First-principles data

DFT-r2SCAN predicts that LiMn4Ir2Pt5 [P4/mmm] has a cell volume (12 atoms) of 171.1 Å³ and a volume per atom of 14.26 Å³.
mBEEF predicts that tetragonal ZnIn₂SnN₄ [I4̄, no. 82] has a cell volume (Z = 2) of 235.0 Å³.
SevenNet-0 (machine-learned potential) predicts that orthorhombic Ba₂Sr₂Se₃Te [Pmmm, no. 47] has a volume of the unit cell of 288.2 Å³ and a number of atoms in the cell of 8.
r²SCAN+rVV10 predicts that NbGa2Al [I-4m2] has a unit cell volume (Z = 2) of 124.4 Å³ and a volume per atom of 15.55 Å³.
PBEsol+D3(BJ) predicts that AlBAs2 [P-4m2] has a cell volume (8 atoms) of 140.2 Å³.
MACE-MPA-0+D3(BJ) (machine-learned potential) predicts that tetragonal Ca₂TiSnO₆ [P4/mmm, no. 123] has a cell volume of 123.6 Å³ and a number of atoms in the cell of 10.
SevenNet-l3i5 (machine-learned potential) predicts that tetragonal Ir₂CoZn [P4mm, no. 99] has a cell volume V of 54.18 Å³, a number of formula units Z of 1 and a volume per atom of 13.55 Å³.
DFT-PBEsol gives Sc2SbPO6 [R3m] a unit cell volume (hexagonal axes) of 431.6 Å³, a number of formula units Z of 3 and a volume per atom of 14.39 Å³.
DFT-r2SCAN gives rhombohedral Cs₄Pt₃S₅ [R3̄c, no. 167] a conventional cell volume (hexagonal axes) of 4429 Å³ and a number of atoms in the cell of 144.
DFT-r2SCAN predicts that W2AlB2 [P4/mbm] has a volume of the unit cell of 108.3 Å³ and a number of formula units Z of 2.
DFT-PBE gives trigonal Ag₇In₃ [P3m1, no. 156] (remark: doubtful: the k-mesh, or the interpolation on it, may be too coarse) a volume of the conventional unit cell (10 atoms) of 203.0 Å³ and a volume per atom of 20.30 Å³.
r²SCAN+U+rVV10 predicts that ilmenite-type MnSnO₃ has a volume of the conventional unit cell (hexagonal axes) of 359.4 Å³ and a number of formula units Z of 6.
CHGNet 0.3.0 (machine-learned potential) gives K3CrO4 [I-42m] a volume of the unit cell of 306.6 Å³ and a number of atoms in the cell of 16.
r²SCAN+rVV10 gives monoclinic SbAsTe₃ [C2/m, no. 12] a conventional cell volume of 621.4 Å³ and a number of atoms in the cell of 20.
DFT-r2SCAN predicts that orthorhombic Ni₆Pd₅Ge₆ [Cmm2, no. 35] has a conventional cell volume of 478.7 Å³, a number of atoms in the cell of 34 and a volume per atom of 14.08 Å³.
Stillinger-Weber (force field) gives monoclinic HgZn₂Te₃ [Cc, no. 9] a unit cell volume (24 atoms) of 721.1 Å³ and a volume per atom of 30.05 Å³.
DFT-PBEsol predicts that Ir3Ge [Pm-3m] has a cell volume V of 56.78 Å³ and a number of formula units Z of 1.
DFT-r2SCAN predicts that cubic Ba₆SnGeO₂ [Fm3̄m, no. 225] has a unit cell volume of 1275 Å³ and a number of formula units Z of 4.
DFT-PBEsol predicts that tetragonal MnGe₃Se₃Te [P4/mmm, no. 123] (remark: not the ground state) has a conventional cell volume of 175.3 Å³ and a number of atoms in the cell of 8.
DFT (LDA) predicts that tetragonal HfTiO₄ [P4̄m2, no. 115] has a unit cell volume of 59.91 Å³ and a number of atoms in the cell of 6.
DFT-r2SCAN predicts that Ge4SnO5 [I4] has a volume of the conventional unit cell of 310.1 Å³ and a number of formula units Z of 2.
DFT-HSE06 gives tetragonal AgIn₄AlSe₈ [P4̄2m, no. 111] a unit cell volume (14 atoms) of 403.2 Å³ and a volume per atom of 28.80 Å³.
SOGGA11 predicts that hexagonal TiSi₂C₃ [P6₃mc, no. 186] has a cell volume (12 atoms) of 134.4 Å³ and a volume per atom of 11.20 Å³.
DFT-PBE predicts that L12 Pt3Y [Pm-3m] has a cell volume V of 70.07 Å³ and a number of atoms in the cell of 4.